Computed values

At the r²SCAN level, the (110) surface of ThRu2B2 [Fddd] shows a work function φ of 4.40 eV.

According to r2SCAN+rVV10, NbSn2(010) surface [No. 70] has a work function φ of 4.13 eV.

At the r2SCAN+rVV10 level, the (010) surface of V2BN [Cmcm] shows a work function φ of 3.55 eV.

At the GGA-PBE level, RuNiGaAl(110) surface [No. 99] (film thickness 4.2 Å) shows a work function φ of 4.73 eV.

At the GGA-PBE level, RhNiAs(100) surface [No. 129] (film thickness 8.9 Å) shows a work function φ of 4.85 eV.

At the GGA-PBEsol level, the (11-20) surface of Li2ZnSi3 [P3m1] (8.1 Å film) shows a work function φ of 4.11 eV.

According to GGA-PBE, CsLa3SbTe(001) surface [No. 71] has a work function φ of 2.28 eV.

At the GGA-PBE level, ZrTaCN(11-20) surface [No. 156] (film thickness 6.3 Å) shows a work function φ of 3.65 eV.

According to GGA-PBE, the (211) surface of Sc2Co [I4/mcm] (no spin) has a work function φ of 2.97 eV.

According to GGA-PBE, a sheet of HfSn2Te4SSe (remark: doubtful) has a work function φ of 5.04 eV.

At the r²SCAN level, ScOs(110) surface [No. 221] shows a work function φ of 3.80 eV.

At the r²SCAN level, the (0001) surface of PdGe2Te4 [R-3m] shows a work function φ of 4.56 eV.